Computed values

According to r²SCAN, CsAu4 [Fmmm] has a minimum ħω_p over polarizations of 1.54 eV, a solar-weighted absorptance of a planar surface of 43 %, a plasmonic figure of merit −ε′/ε″ at 555 nm of 1.09, an optical reflectance for 555 nm light of 51 % and a difference in %R between polarizations (λ = 555 nm) of 59 points. According to GGA-PBEsol, BaMgTa2O6 [R3] (wavelength: 633, thickness: 200) has a minimum ħω_p over polarizations of 3.16 eV, a ratio of the second-largest to the largest principal plasma energy of 0.91, an optical reflectance for 633 nm light of 22 %, a plasmonic figure of merit −ε′/ε″ at 633 nm of 0.03, a CIELAB L* of 45 and a color coordinate a* of 11. At the GGA-PBEsol level, Ca2HgN [P-3m1] (wavelength: 1550, thickness: 10) shows a minimum ħω_p over polarizations of 2.19 eV, a ratio of the second-largest to the largest principal plasma energy of 1, a spectral width of the transparent region above the lowest plasmon frequency of 0.00 eV, an optical reflectance for 1550 nm light of 66 %, a plasmonic figure of merit −ε′/ε″ at 1550 nm of 3.49 and a CIELAB L* of 62. At the r²SCAN+rVV10 level, Sr3Hg6Cd5Te2 [R-3m] (wavelength: 633, thickness: 10) shows a minimum ħω_p over polarizations of 0.47 eV, an optical reflectance for 633 nm light of 70 %, a plasmonic figure of merit −ε′/ε″ at 633 nm of 0.27, a CIELAB L* of 89, a color coordinate a* of -3 and a b* value of 7. According to GGA-PBEsol, YFe2SiC [Cmcm] (wavelength: 633, thickness: 10) has a minimum ħω_p over polarizations of 2.03 eV, an optical reflectance for 633 nm light of 49 %, a plasmonic figure of merit −ε′/ε″ at 633 nm of 0.00, a CIELAB L* of 75, a color coordinate a* of 1 and a b* value of 1. At the r²SCAN level, ThN6 [P6_3/m] shows a minimum ħω_p over polarizations of 1.15 eV, a solar-weighted absorptance of a planar surface of 55 %, a plasmonic figure of merit −ε′/ε″ at 800 nm of 0.46, an optical reflectance for 800 nm light of 46 %, a daylight transmittance at a film thickness of 10 nm of 61 % and a difference in %R between polarizations (λ = 800 nm) of 20 points. According to r²SCAN, Ag2IrCl6 [R-3] has a minimum ħω_p over polarizations of 1.09 eV, a solar-weighted absorptance of a planar surface of 84 %, a plasmonic figure of merit −ε′/ε″ at 633 nm of 0.00, an optical reflectance for 633 nm light of 11 % and a daylight transmittance at a film thickness of 10 nm of 91 %. At the r²SCAN level, TaMoS4 [P3m1] shows a minimum ħω_p over polarizations of 0.34 eV, a solar-weighted absorptance of a planar surface of 62 %, a plasmonic figure of merit −ε′/ε″ at 633 nm of 0.00, an optical reflectance for 633 nm light of 29 % and a daylight transmittance at a film thickness of 10 nm of 50 %. According to r²SCAN, Dy4TiS6 [C2/m] has a minimum ħω_p over polarizations of 2.82 eV, a solar-weighted absorptance of a planar surface of 59 %, a daylight transmittance at a film thickness of 200 nm of 1 % and a ratio of the second-largest to the largest principal plasma energy of 0.87. At the r²SCAN level, tantalum tetratelluride (TaTe4) [P4/mcc] shows a minimum ħω_p over polarizations of 2.01 eV, a solar-weighted absorptance of a planar surface of 57 % and a daylight transmittance at a film thickness of 200 nm of 0.0 %. At the GGA-PBEsol level, In4Sn [P3m1] (wavelength: 633, thickness: 10) shows a minimum ħω_p over polarizations of 8.56 eV, an optical reflectance for 633 nm light of 91 %, a plasmonic figure of merit −ε′/ε″ at 633 nm of 2.90, a CIELAB L* of 96, a color coordinate a* of 0.00 and a b* value of 0.00. According to GGA-PBEsol, IrGaSi [F-43m] (wavelength: 532, thickness: 10) has a minimum ħω_p over polarizations of 7.54 eV, an optical reflectance for 532 nm light of 37 %, a plasmonic figure of merit −ε′/ε″ at 532 nm of 0.00, a CIELAB L* of 71, a color coordinate a* of 18 and a b* value of -9.